Computed values

Formula & Symmetry & Method & Remark & Result \\
\hline
GaN$_3$Sc$_2$ & I4/mmm & MACE-MPA-0 (machine-learned potential) & - & unit cell volume (Z = 2) 132.8 Å³ \\
AuScTe2 & I-42d & PBEsol & - & unit cell volume 512.8 Å³; number of formula units Z 4; volume per atom 32.05 Å³ \\
Nb2Co4P3 & P-62m & r2SCAN & - & unit cell volume (36 atoms) 434.2 Å³ \\
Ge & P43212 & GFN1-xTB (tight binding) & - & unit cell volume (12 atoms) 268.4 Å³ \\
Al$_2$InN$_6$Sc$_3$ & P3m1 & r2SCAN & - & unit cell volume (12 atoms) 126.7 Å³; volume per atom 10.56 Å³ \\
Ge$_2$InLiO$_6$ & Pbca & r2SCAN+rVV10 & - & unit cell volume (Z = 8) 955.2 Å³ \\
Cl$_2$SSr$_2$ & P$\bar{3}$m1 & optB88-vdW & doubtful: it relaxed to a cell whose proportions differ from the given one's by over 8% & unit cell volume (Z = 1) 142.6 Å³ \\
Al$_{11}$Ga$_9$Zn$_4$ & Cmmm & r2SCAN & - & unit cell volume (48 atoms) 800.2 Å³; volume per atom 16.67 Å³ \\
Cs2CdBr4 & Ama2 & r2SCAN+rVV10 & - & unit cell volume (28 atoms) 1140 Å³ \\
Zn7In8SnP8S8 & P1 & HSE06 & - & unit cell volume (Z = 1) 754.2 Å³; volume per atom 23.57 Å³ \\
AgErP$_2$Se$_6$ & P$\bar{3}$1c & r2SCAN+rVV10 & - & unit cell volume 503.4 Å³; number of atoms in the cell 20; volume per atom 25.17 Å³ \\
B$_2$H$_7$K & C2 & r2SCAN & - & unit cell volume (Z = 2) 227.6 Å³ \\
HfMgZnZr & P4mm & PBEsol & - & unit cell volume 78.51 Å³; number of atoms in the cell 4; volume per atom 19.63 Å³ \\
TmB3O6 & R3 & PBE & - & unit cell volume (hexagonal axes, Z = 3) 244.2 Å³ \\
Cd3PtPd3Tb & R-3m & r2SCAN & - & unit cell volume (hexagonal axes, 24 atoms) 429.6 Å³ \\
As$_2$CaPd$_4$ & P4$_2$/mnm & r2SCAN & - & unit cell volume (Z = 2) 242.3 Å³ \\
Mo$_2$NiRu & I4/mmm & r2SCAN & - & unit cell volume 109.8 Å³; number of atoms in the cell 8 \\
N$_6$Pt$_{19}$Ti$_{13}$ & Pm$\bar{3}$m & PBEsol & - & unit cell volume (38 atoms) 505.4 Å³ \\
CoIrNb$_2$Pb$_2$ & P$\bar{4}$m2 & r2SCAN & - & unit cell volume 117.1 Å³; number of atoms in the cell 6 \\
Li$_3$PSe$_4$ & P$\bar{4}$3m & SevenNet-0 (machine-learned potential) & - & unit cell volume (8 atoms) 251.3 Å³ \\
FeMn$_5$Pt$_6$ & C2/m & MACE-MPA-0 (machine-learned potential) & not the ground state & unit cell volume (24 atoms) 357.0 Å³ \\
Cu$_2$SbSn & P$\bar{6}$m2 & TM & - & unit cell volume (4 atoms) 73.53 Å³ \\
C$_4$Ti$_3$W & Cmmm & r2SCAN & - & unit cell volume 162.1 Å³; number of formula units Z 2; volume per atom 10.13 Å³ \\
Au$_3$Si & I4/mcm & PBEsol & - & unit cell volume (Z = 4) 266.2 Å³; volume per atom 16.64 Å³ \\
FeGa2Se2S2 & C2 & r2SCAN & - & unit cell volume 319.1 Å³; number of atoms in the cell 14 \\
InO$_4$Rb$_2$Sc & I$\bar{4}$ & r2SCAN & - & unit cell volume (Z = 2) 308.5 Å³ \\
Zn2Cd3SeS4 & Cm & r2SCAN & - & unit cell volume 470.9 Å³; number of atoms in the cell 20; volume per atom 23.54 Å³ \\
MgTi2Mo & P4/mmm & HISS & - & unit cell volume (Z = 1) 70.93 Å³ \\
HgTe$_2$Zn & P$\bar{4}$m2 & r2SCAN & - & unit cell volume 127.4 Å³; number of formula units Z 1 \\
GaSSeTl & P$\bar{6}$m2 & r2SCAN+D3(BJ) & - & unit cell volume 209.2 Å³; number of atoms in the cell 8 \\
Ge$_2$SeSnTe$_2$ & Cm & r2SCAN & - & unit cell volume 338.2 Å³; number of atoms in the cell 12 \\
NiFe4Sm2B4 & C2/m & PBE & - & unit cell volume (Z = 2) 273.7 Å³; volume per atom 12.44 Å³ \\